* tetragonal Na2CdCl2Br2 [I4/mmm, No. 139]: PBE0 volume of the conventional unit cell (14 atoms) 410.5 Å³, volume per atom 29.32 Å³
* hexagonal Hf2Al [P6_3/mmc, No. 194]: HSE06 cell volume (6 atoms) 119.7 Å³